Calculated properties

At the HSE06 level, Ba3AlN3 (barium aluminum nitride) in P6_3/m shows a computed band gap of 1.09 eV.